Simulation summary

| Crystal | System | Theory | Remark | Result |
|---|---|---|---|---|
| amorphous Ga2O3 | O vacancy | HSE06 | this method failed its lab check; a learned potential made the glass | standard deviation over sites of the transition level above valence band (+2/+1) 0.61 eV; standard deviation over sites of the transition level above valence band (+1/0) 0.41 eV; standard deviation over sites of the transition level above valence band (+2/0) 0.48 eV |
| AlHfO glass (atomic ratio Al:Hf:O = 25:12.5:62.5) | interstitial carbon atom | HSE06 | this method failed its lab check; a learned potential made the glass | standard deviation over sites of the transition level above valence band (-1/-4) 0.31 eV; standard deviation over sites of the transition level above valence band (+2/-2) 0.25 eV |
| GeO glass (atomic ratio Ge:O = 33.3:66.7) | substitutional zinc impurity at the germanium site | HSE06 | this method failed its lab check; a learned potential made the glass | standard deviation over sites of the transition level above valence band (-1/-2) 0.43 eV; standard deviation over sites of the transition level above valence band (0/-2) 0.20 eV |
| InO glass (atomic ratio In:O = 40:60) | interstitial fluorine atom | HSE06 | this method failed its lab check; a learned potential made the glass | standard deviation over sites of the transition level above valence band (0/-1) 0.26 eV |
| AlN glass (atomic ratio Al:N = 50:50) | interstitial silver atom | HSE06 | this method failed its lab check in oxides; a learned potential made the glass; often metastable | standard deviation over sites of the transition level above valence band (+2/+1) 0.50 eV |
| HfSiO glass (atomic ratio Hf:Si:O = 16.7:16.7:66.7) | substitutional arsenic impurity at the silicon site | HSE06 | this method failed its lab check; a learned potential made the glass | standard deviation over sites of the transition level above valence band (+1/0) 0.47 eV; standard deviation over sites of the transition level above valence band (0/-1) 0.49 eV; standard deviation over sites of the transition level above valence band (+1/-1) 0.41 eV |